Simulation summary

At the r²SCAN level, CaPdZnSi2 (space group I-4m2) shows a unit cell volume (10 atoms) of 173.3 Å³. At the r²SCAN level, Mn9Fe4Ga11 (space group Cmmm) shows a unit cell volume of 670.6 Å³ and a number of formula units Z of 2.